corundum-type divanadium trioxide (R-3c) / vdW-DF2 (remark: in its own antiferromagnetic order) / total spin moment: 0.00 μB per formula unit
Rh₃HoSi₇ (R-3c) / r²SCAN+rVV10 (remark: 4f moments left out) / net magnetic moment: 0.00 μB per formula unit
Ti₃VTe₈ (R-3m) / rev-vdW-DF2 / magnetic moment: 0.85 μB per formula unit
dolomite-type CaSnB₂O₆ / HSE / net magnetic moment per formula unit: 0.00 μB
Ni₅Lu (P6/mmm) / LDA / magnetic moment per formula unit: 0.00 μB
MnTe (manganese monotelluride) (P2₁/m) / r²SCAN+rVV10 / total spin moment: 0.00 μB per formula unit
RbSnCO₃F (P3m1) / GGA-PBE / total magnetic moment per formula unit: 0.00 μB
FeMoGe₃ (P-4c2) / r²SCAN / magnetic moment: 2.0 μB/formula unit